First-principles data

Within PBE linear response, mean field, Fe7Pt (Im-3m) (transition: Curie) is found to have a MFA Curie temperature from linear-response Jij of 1695 K.
ferroferric oxide (I4_1/amd, #141) (transition: Curie) was studied in PBE+U linear response, mean field, where its MFA Curie temperature from linear-response Jij equals 390 K.